Calculations on PoSe2 (P-3m1) (temperature: 300) with r2SCAN+rVV10 yield a highest principal lattice thermal conductivity (LTC) at room temperature from an r2SCAN phonon BTE calculation of 6.29 W m-1 K-1, an average lattice thermal conductivity κL at room temperature without isotope scattering (Boltzmann transport equation, r2SCAN) of 4.72 W m-1 K-1, a r2SCAN BTE 4ph share of heat-carrying phonon scattering at room temperature of 8.7 %, a Λ50 at room temperature (phonon BTE, r2SCAN) of 36.7 nm, an aa component of the lattice thermal conductivity tensor at room temperature (BTE with r2SCAN force constants) of 6.29 W m-1 K-1 and a b-axis lattice thermal conductivity at room temperature from the Boltzmann transport equation with r2SCAN of 6.29 W m-1 K-1.
Calculations on a substitutional hydrogen impurity at the oxygen site (H(O)) in amorphous HfSiNO (atomic ratio Hf:Si:N:O = 18.2:18.2:18.2:45.5) (⟨…⟩ over sites) with DFT-r2SCAN (remark: the same calculation in HSE06 failed its lab check in oxides; a learned potential made the glass) yield a (+/0) level relative to the valence band maximum of 2.92 eV, a (0/-) level relative to the valence band maximum of 2.04 eV and a (+/-) level relative to the valence band maximum of 2.48 eV.